Task: estimate the r2SCAN meta-GGA result for LiPaNSe (R-3m).
Answer: E_hull 36 meV atom⁻¹, atomisation energy per atom 5.58 eV atom⁻¹, ρ 7.70 g/cm³ and E_form (SOC) -1.768 eV atom⁻¹